Simulation summary

r²SCAN+rVV10 gives C17H15ClO2 in #4 an energy above hull of 201 meV/atom, a cohesive energy of 5.07 eV/atom and a density of 1.45 g/cm³. r²SCAN gives Mg2IrGe2 in #12 a reflectance (450 nm) of 46 %, a reflectance (550 nm) of 48 %, a reflectance (633 nm) of 53 % and a reflectance (650 nm) of 53 %. r²SCAN predicts that Ti4Nb4Ir in #139 has a quadrupole coupling size (Nb) of 13.7 MHz and a highest NQR line (Nb) of 2.10 MHz. HSE06 with spin–orbit coupling predicts that the Al0.8125In0.1875N–Ga0.8125In0.1875N heterointerface on GaN(10−10) has an electron barrier from the first layer into the second of -0.705 eV, a calculated first layer's gap of 3.589 eV and a calculated second layer's gap of 2.484 eV.